Formula  Method  Mean hole mass [mₑ]
orthorhombic perovskite CaCrO3  r2SCAN+U+rVV10, without spin-orbit coupling, averaged at 300 K, over all directions  4.88